Calculated properties

compound  symmetry  theory  result  observed
monoclinic Pt<sub>8</sub>B<sub>7</sub>  Cm  PBE  mass per unit volume 13.03 g/cm³; energy relative to competing phases 49 meV/atom; cohesion energy 6.03 eV per atom; electronic DOS g(E<sub>F</sub>) 0.15 per eV per atom  -
trigonal BiCoIrO<sub>6</sub>  P312  r2SCAN  mass per unit volume 8.57 g/cm³; energy relative to competing phases 15 meV/atom; cohesion energy 4.53 eV per atom  -
cubic Li<sub>2</sub>CoGe  F-43m  r2SCAN  mass per unit volume 4.70 g/cm³; energy relative to competing phases 117 meV/atom; cohesion energy 3.11 eV per atom; electronic DOS g(E<sub>F</sub>) 0.25 per eV per atom  -
K2TeSe2  Cmc21  r²SCAN+rVV10  mass per unit volume 3.86 g/cm³; energy relative to competing phases -49 meV/atom; cohesion energy 2.93 eV per atom  -
monoclinic Na<sub>2</sub>RuTaO<sub>6</sub>  P2<sub>1</sub>/c  r2SCAN  mass per unit volume 6.29 g/cm³; energy relative to competing phases 20 meV/atom  -
Mn2TiRuO6  R3  r²SCAN+U  mass per unit volume 5.40 g/cm³  -
orthorhombic BiBr<sub>2</sub>F  Cmc2<sub>1</sub>  optB86b-vdW  mass per unit volume 5.76 g/cm³  -
hexagonal LaMg<sub>2</sub>  P6<sub>3</sub>/mmc  r2SCAN  mass per unit volume 3.66 g/cm³; energy relative to competing phases 13 meV/atom; cohesion energy 2.59 eV per atom; electronic DOS g(E<sub>F</sub>) 0.96 per eV per atom  LaMg2 (Fd-3m): density = 3.677 g/cm³
cubic NbNi<sub>4</sub>Ga<sub>3</sub>  Im-3m  r2SCAN  mass per unit volume 8.79 g/cm³; energy relative to competing phases 146 meV/atom; cohesion energy 4.45 eV per atom; electronic DOS g(E<sub>F</sub>) 0.69 per eV per atom  -
rhombohedral LaAlSe<sub>3</sub>  R-3c  PBEsol  mass per unit volume 5.746 g/cm³; average nearest-neighbor distance 2.609 angstrom; lattice parameter a 7.142 angstrom; cell length c 15.81 angstrom; average of the 3 shortest interatomic distances from the La site 2.937 angstrom  -
spinel CuNi<sub>2</sub>S<sub>4</sub>  -  r2SCAN  mass per unit volume 4.72 g/cm³; energy relative to competing phases -12 meV/atom; cohesion energy 4.01 eV per atom; electronic DOS g(E<sub>F</sub>) 0.41 per eV per atom  density = 4.76 g/cm³ (fletcherite)
beta-BaCu<sub>2</sub>S<sub>2</sub>  -  r2SCAN  mass per unit volume 5.72 g/cm³; energy relative to competing phases 12 meV/atom; cohesion energy 4.25 eV per atom  -
SrLaO2Br  Cmmm  r²SCAN+D3  mass per unit volume 5.03 g/cm³; energy relative to competing phases 24 meV/atom  -
tetragonal Sc<sub>3</sub>Rh<sub>5</sub>B<sub>2</sub>  P4/mbm  r2SCAN  mass per unit volume 8.08 g/cm³; energy relative to competing phases -53 meV/atom; cohesion energy 6.11 eV per atom; electronic DOS g(E<sub>F</sub>) 0.36 per eV per atom  -
hexagonal CsLi(NH<sub>2</sub>)<sub>2</sub>  P6<sub>2</sub>22  r2SCAN  mass per unit volume 2.98 g/cm³; energy relative to competing phases -11 meV/atom; cohesion energy 3.15 eV per atom  -
orthorhombic ThRu<sub>2</sub>P<sub>2</sub>  Pnma  r2SCAN  mass per unit volume 10.03 g/cm³; energy relative to competing phases -32 meV/atom; cohesion energy 6.20 eV per atom  -